CdZnSn₂O₆ (R3, rhombohedral) was studied in MACE-MPA-0 (machine-learned potential), where its unit cell volume (hexagonal axes) equals 379.7 Å³, its number of formula units Z equals 3 and its volume per atom equals 12.66 Å³.